DFT results

[PET-MAD-S 1.6 (machine-learned potential)] orthorhombic Ta2GeSi3 [Amm2]: unit cell volume = 176.4 Å³, number of formula units Z = 2, volume per atom = 14.70 Å³
[hybrid DFT (HSE06)] SrMgAg5 [I-4m2]: unit cell volume = 298.5 Å³, number of formula units Z = 2, volume per atom = 21.32 Å³
[DFT (r2SCAN)] rhombohedral Bi3SbTe6 [R3m]: cell volume (hexagonal axes, Z = 3) = 1078 Å³, volume per atom = 35.92 Å³
[rigid-ion Morse (force field)] tetragonal Zr4CaSr3O12 [P-42m]: conventional cell volume = 278.3 Å³, number of formula units Z = 1, volume per atom = 13.91 Å³
[r2SCAN+rVV10] orthorhombic manganese(II) carbodiimide [Pnma]: cell volume V = 205.4 Å³, number of formula units Z = 4
[PBE+U] orthorhombic Mn2OF3 [Imma]: unit cell volume (Z = 4) = 299.8 Å³, volume per atom = 12.49 Å³
[DFT (r2SCAN)] hexagonal Zn2Zr [P-62m]: unit cell volume = 151.4 Å³, number of formula units Z = 3, volume per atom = 16.82 Å³
[r2SCAN+U+rVV10] monoclinic Mn2BrCl3 [C2/m]: conventional cell volume = 577.0 Å³, number of formula units Z = 4
[r2SCAN+D4] perovskite BaZrS3 [Pnma]: conventional cell volume (20 atoms) = 499.0 Å³, volume per atom = 24.95 Å³
[DFT (PBE)] HfTaC2 [R-3m]: conventional cell volume (hexagonal axes, Z = 3) = 141.7 Å³
[DFT (r2SCAN)] TiFeP [Pnma]: volume of the conventional unit cell = 150.7 Å³, number of formula units Z = 4
[MACE-MPA-0 (machine-learned potential)] magnesite (MgCO3) [R-3c]: unit cell volume (hexagonal axes) = 289.9 Å³, number of atoms in the cell = 30
[DFT (LDA)] rocksalt gallium mononitride: cell volume (Z = 4) = 73.32 Å³
[DFT (PBEsol)] tetragonal Al2RuNi [P4/mmm]: conventional cell volume = 50.14 Å³, number of formula units Z = 1
[HISS] cubic PdHf6Sb [Pm-3]: conventional cell volume (8 atoms) = 166.3 Å³, volume per atom = 20.79 Å³
[DFT (r2SCAN)] CsKH2 [R3m]: volume of the unit cell (hexagonal axes) = 322.6 Å³, number of formula units Z = 3
[hybrid DFT (HSE06)] tetragonal diboron trioxide [I-42d]: unit cell volume = 858.0 Å³, number of formula units Z = 8
[OFR2] orthorhombic W4TaN5 [Amm2]: unit-cell volume (20 atoms) = 206.0 Å³
[DFT (PBE)] double perovskite strontium zinc tungstate [P21/c]: unit cell volume = 259.2 Å³, number of formula units Z = 2
[DFT (PBEsol)] orthorhombic Cu2MgSiTe4 [Pmn21]: cell volume = 436.0 Å³, number of formula units Z = 2
[DFT (r2SCAN)] tetragonal dimanganese arsenide [P4/nmm]: volume of the conventional unit cell (Z = 2) = 94.14 Å³
[DFT (PBE)] cubic TiHf3 [Pm-3m]: unit cell volume = 85.20 Å³, number of formula units Z = 1
[PET-OMat-S (machine-learned potential)] trigonal CScMo [P3m1]: conventional cell volume (Z = 3) = 132.2 Å³, volume per atom = 14.69 Å³
[PBE+U] delta-molybdenum mononitride [P63mc]: unit cell volume = 180.8 Å³, number of atoms in the cell = 16, volume per atom = 11.30 Å³